First-principles data

With r2SCAN, we obtain for orthorhombic AgIr4B3 (Pmmm) a N(E_F) with SOC of 0.35 per eV per atom.

With r2SCAN, we obtain for Co2Ni5Ir2 (P-1) a N(E_F) with SOC of 1.04 per eV per atom and a spin-orbit-corrected cohesive energy E_coh of 4.97 eV atom⁻¹.

Calculations on tetragonal AuCu2GeS4 (I-42m) with r2SCAN yield a N(E_F) with SOC of 0.70 per eV per atom.

Calculations on PdCr2Ta4Se12 (C2/m) with r²SCAN+rVV10 yield a N(E_F) with SOC of 0.25 per eV per atom.

With r2SCAN, we obtain for cubic RhRuPuLi (F-43m) a N(E_F) with SOC of 1.15 per eV per atom.

With r2SCAN, we obtain for GdFe6Sn6 (Cmcm) a N(E_F) with SOC of 0.41 per eV per atom.

With r2SCAN, we obtain for rhombohedral PtMn3Nb2 (R-3m) a N(E_F) with SOC of 0.92 per eV per atom and a spin-orbit-corrected cohesive energy E_coh of 4.87 eV atom⁻¹.

With r2SCAN, we obtain for tetragonal La8Ge5Sb (I-4) a N(E_F) with SOC of 0.72 per eV per atom.